Calculated properties

orthorhombic Hf3TaN4 (space group Pmm2, orthorhombic), uniaxial strain ∥ [100]: +2.25%
functional: r2SCAN meta-GGA
electron-phonon resistivity at 300 K: 25.7 uOhm cm

monoclinic C12H12O4 (space group C2/m, monoclinic)
functional: r²SCAN+rVV10
energy offset between the first and second valence bands: 0.14 eV

monoclinic Cs3La2ScSe6 (space group C2/m, monoclinic)
functional: r²SCAN+rVV10
electron band mass: 0.62 m_e

trigonal La2O3(01-11) on an α-CdP2(100) substrate
functional: r²SCAN+rVV10
interface separation energy: 0.618 J m-2
minimum atom–atom distance between film and substrate: 2.26 Å
interfacial dipole energy: -1.29 eV